Crystal; Symmetry; Functional; Result
Sc4Au3Ge; R-3m; r2SCAN; "dNN(Sc–Au) 2.80 Å; dNN(Sc–Ge) 2.91 Å"
IrRhTaMg; F-43m, cubic; r2SCAN; "dNN(Mg–Ir) 2.71 Å; dNN(Mg–Rh) 2.71 Å; dNN(Ta–Rh) 2.71 Å"
Y2NiAlO6; P21/c; r2SCAN+U; "dNN(Al–O) 1.85 Å; dNN(Ni–O) 1.89 Å; dNN(Y–O) 2.25 Å"
RhZrP; Pnma, orthorhombic; r2SCAN; "dNN(Rh–P) 2.42 Å; dNN(Zr–P) 2.70 Å"
MnSb2F8; C2/m, monoclinic; r2SCAN+U+rVV10; "dNN(Sb–F) 1.98 Å; dNN(Mn–F) 2.10 Å"
Li2Cr5P4O16; P-1, triclinic; r2SCAN+U; "dNN(P–O) 1.51 Å; dNN(Li–O) 1.94 Å; dNN(Cr–O) 2.00 Å"
NiCa2AtO6; P21/c, monoclinic; r2SCAN+U; "dNN(Ni–O) 2.06 Å; dNN(At–O) 2.09 Å; dNN(Ca–O) 2.34 Å"
Zn17Ho2; R-3m, rhombohedral; r2SCAN; "Zn–Zn nearest-neighbor distance 2.51 Å; dNN(Ho–Zn) 3.05 Å"
Al4GaAg5Ba2; Amm2, orthorhombic; r2SCAN; "dNN(Ag–Al) 2.63 Å; dNN(Ag–Ga) 2.71 Å; dNN(Ba–Ag) 3.44 Å"
ZnPt14Co; Amm2, orthorhombic; r2SCAN; "dNN(Co–Pt) 2.70 Å; dNN(Pt–Zn) 2.70 Å; Pt–Pt nearest-neighbor distance 2.73 Å"
RhLa2Si2; C2/m, monoclinic; r2SCAN; "dNN(Rh–Si) 2.36 Å; dNN(La–Si) 2.98 Å"
PtIrLa; Imma, orthorhombic; r2SCAN; "Pt–Pt nearest-neighbor distance 2.72 Å; dNN(Ir–Pt) 2.74 Å; dNN(La–Ir) 3.21 Å"
yttrium hydride oxide; R-3m, rhombohedral; r2SCAN; "dNN(Y–O) 2.24 Å; dNN(Y–H) 2.31 Å"
PtPO5H; P-1, triclinic; r2SCAN; "dNN(H–O) 0.99 Å; dNN(P–O) 1.53 Å; dNN(Pt–O) 1.99 Å"
Pt3PdCo4; C2/m, monoclinic; r2SCAN; "Co–Co nearest-neighbor distance 2.41 Å; dNN(Co–Pt) 2.59 Å; dNN(Pd–Pt) 2.68 Å"
KVO6HP; Pbca, orthorhombic; r2SCAN; "dNN(H–O) 1.02 Å; dNN(P–O) 1.50 Å; dNN(V–O) 1.59 Å; dNN(K–O) 2.75 Å"